compound, space group, system, functional, γel [mJ/(mol K²)]
LaCoSb2, P4/nmm, -, PBEsol+DMFT, 22.432
BaNi2P2, I4/mmm, at 3 GPa, PBEsol+DMFT, 8.765
VNbCN, I41md, -, PBEsol+DMFT, 10.216
Co4Cu, R-3m, -, PBEsol+DMFT, 53.40
TiZnGa, P-6m2, -, PBEsol+DMFT, 3.564
Nb2Pt3, Fmmm, -, PBEsol+DMFT, 7.435
Hf2Nb2WC5, R3m, -, PBEsol+DMFT, 6.37
CaNiPN, -, "slab cut parallel to the (100) plane, ~7 Å thick, indexed on the ordered crystal's axes, outermost Ca replaced by Pb", PBEsol+DMFT, 3.792
TiZnAl, P63/mmc, [1-100] axis strained uniaxially by -2%, PBEsol+DMFT, 4.263
NbW4, I4/m, -, PBEsol+DMFT, 4.595
corundum-type V2O3, -, [11-20] axis strained uniaxially by +1%, PBEsol+DMFT, 76.35
HfPd2In, P4/mmm, -, PBEsol+DMFT, 5.048